First-principles data

formula; symmetry; method; result
Ir₅MnNb₂; Amm2, orthorhombic; r²SCAN; "unit cell volume 237.1 Å³; number of atoms in the cell 16; volume per atom 14.82 Å³"
InTi₂S; R3m, rhombohedral; HSE06; "cell volume (hexagonal axes) 208.6 Å³; number of formula units Z 3"
BaSI; C2/m; PET-OMat-S (machine-learned potential); "cell volume V (12 atoms) 462.5 Å³; volume per atom 38.54 Å³"
InScYN₃; Imm2, orthorhombic; PET-OMat-S+D3(BJ) (machine-learned potential); "volume of the conventional unit cell (12 atoms) 153.6 Å³; volume per atom 12.80 Å³"
RbTe; P-62m, hexagonal; CHGNet 0.3.0 (machine-learned potential); "unit cell volume 592.8 Å³; number of atoms in the cell 12"
IrCr₃; Pm-3n, cubic; SCAN; "volume of the unit cell 95.43 Å³; number of formula units Z 2"
GaBNAs; P-6m2, hexagonal; PBE+D3(BJ); cell volume V (4 atoms) 68.55 Å³
Co3Al; Pmmn; LDA; "unit cell volume 84.61 Å³; number of atoms in the cell 8; volume per atom 10.58 Å³"
D03 W₃Ta; -; r²SCAN; "volume of the unit cell 261.0 Å³; number of atoms in the cell 16; volume per atom 16.31 Å³"
B-type promethium oxide; -; r²SCAN; "unit cell volume 458.7 Å³; number of atoms in the cell 30"
VAlFe₂O₆; P1, triclinic; r2SCAN+U; "cell volume 98.40 Å³; number of atoms in the cell 10"
V₂HfBaO₈; P-3m1, trigonal; LDA; volume of the conventional unit cell (12 atoms) 190.6 Å³
half-Heusler SnPtHf; -; rVV10; "cell volume 266.3 Å³; number of formula units Z 4; volume per atom 22.19 Å³"
Ru4Rh2NiAl7; C2/m; PBEsol; unit cell volume (28 atoms) 362.0 Å³
SiPb; I-4m2, tetragonal; AM05; "conventional cell volume 93.85 Å³; number of formula units Z 2"
B₂Si₂Ge₂AsP; P-4, tetragonal; PBEsol; unit cell volume (Z = 2) 262.2 Å³
Hf₄GaN₃; P6₃/mmc, hexagonal; r²SCAN; "unit cell volume 215.4 Å³; number of atoms in the cell 16"
InCu₂Rh; P4/mmm, tetragonal; SevenNet-l3i5 (machine-learned potential); "unit cell volume (Z = 1) 59.56 Å³; volume per atom 14.89 Å³"
Hg₃CsBr₇; C2/m, monoclinic; r2SCAN+rVV10; cell volume (22 atoms) 713.0 Å³
Al₅NP₃As; R3m, rhombohedral; GFN1-xTB (tight binding); "cell volume V (hexagonal axes, 30 atoms) 592.4 Å³; volume per atom 19.75 Å³"
AuPt₂Sr₂; Immm, orthorhombic; r²SCAN; "unit-cell volume 238.0 Å³; number of atoms in the cell 10"
HgCa₂O₃; P-3m1, trigonal; PBEsol+D3(BJ); "conventional cell volume 80.30 Å³; number of atoms in the cell 6"
TiSiO₄ (titanium orthosilicate); F-43m, cubic; PBE; "volume of the unit cell (24 atoms) 501.6 Å³; volume per atom 20.90 Å³"
CuPd₇; Fm-3m, cubic; LDA; "unit-cell volume 442.8 Å³; number of atoms in the cell 32"
Cd₃S₃HCl; P2₁/m, monoclinic; r2SCAN+rVV10; volume of the conventional unit cell (16 atoms) 373.6 Å³
SnRhTh; Pnma, orthorhombic; r²SCAN; "volume of the unit cell 273.7 Å³; number of formula units Z 4; volume per atom 22.81 Å³"
Na3ScCl6; P21/c; r2SCAN+rVV10; cell volume V (20 atoms) 457.4 Å³
Sc2Au6In; C2/m; r²SCAN; "conventional cell volume 335.6 Å³; number of formula units Z 2"
RuHf₁₆Zn₁₅O₄₈; P1, triclinic; HSE06; "unit cell volume (Z = 1) 927.2 Å³; volume per atom 11.59 Å³"
PtLa₃K₃O₈; R-3m, rhombohedral; r²SCAN; "volume of the unit cell (hexagonal axes) 821.2 Å³; number of formula units Z 3"
CaCoN; P42/mmc; r²SCAN; "unit-cell volume 89.34 Å³; number of atoms in the cell 6; volume per atom 14.89 Å³"
cubic LaTiO3; Pm-3m; r2SCAN+rVV10; "unit cell volume (Z = 1) 60.35 Å³; volume per atom 12.07 Å³"